Calculated properties

Q: What does r2SCAN, quasi-harmonic to first order, at constant pressure, with the electrons' part, if any give for L12 Fe3Al [Pm-3m]?
A: The r2SCAN isobaric heat capacity at 300 K is 92.0 J/(mol K).